{"formula": "K2LaPuO4", "sg": "P2/m", "xc": "r2SCAN+U", "largest spin moment within a sphere [μB]": 4.43}
{"formula": "CaPtO₃(010) (Cmcm)/SnS₂(0001) (P3̄m1) interface", "xc": "r2SCAN+rVV10", "work of separation [J/m²]": 0.950, "shortest distance across [Å]": 2.92, "interface dipole [eV]": -3.74}
{"formula": "AgCe₃S₆", "sg": "Cmc2₁, #36", "xc": "r2SCAN", "volume [Å³/atom]": 24.0}
{"formula": "FrZnNiF6", "sg": "Imma", "xc": "r2SCAN+U", "net moment [μB/atom]": 0.00}
{"formula": "La2PtCu", "sg": "Amm2", "xc": "HSE06", "energy of formation [eV/atom]": -0.74}
{"formula": "CrO₈S₂Tl", "sg": "P3̄, #147", "xc": "r2SCAN + spin-orbit coupling", "orbital moments (spins along c, Cr) [μB]": -0.028, "orbital moments (spins along a, Cr) [μB]": -0.028}
{"formula": "Br₂ClI₃K₆", "sg": "C2/m, #12", "xc": "r2SCAN+rVV10", "energy above hull [meV/atom]": 11, "cohesive energy [eV/atom]": 3.06, "density [g/cm³]": 2.96, "formation energy with spin-orbit coupling [eV/atom]": -1.869}
{"formula": "FeLaSn₃", "sg": "I4mm, #107", "xc": "r2SCAN", "states at Fermi level with spin-orbit coupling [per eV per atom]": 0.46}
{"formula": "AgCoNi₂", "sg": "R3̄m, #166", "xc": "EAM (force field)", "lowest optical phonon at the zone centre (negative if imaginary) [cm⁻¹]": 54.39}
{"formula": "ordered Cd₀.₂₅Zn₀.₇₅Te", "sg": "P4̄3m, #215", "case": "Cd-site In", "xc": "r2SCAN+rVV10 with HSE06 band edges", "remark": "further charges may be stable", "transition level above valence band (+1/-1) [eV]": 1.94, "transition level below conduction band (+1/-1) [eV]": 0.10}
{"formula": "HfMo₂Ta", "sg": "Fm3̄m, #225", "xc": "MGGAC", "density of states within about 0.2 eV of the Fermi level [states/eV per atom]": 1.176, "mean Fermi velocity [10⁵ m/s]": 5.255}
{"formula": "ordered Ba₀.₅Sr₀.₅F", "sg": "R3̄m, #166", "case": "biaxially strained by +3% in the (0001) plane, cell otherwise fixed", "xc": "r2SCAN", "lowest optical phonon at the zone centre (negative if imaginary) [cm⁻¹]": 71.56}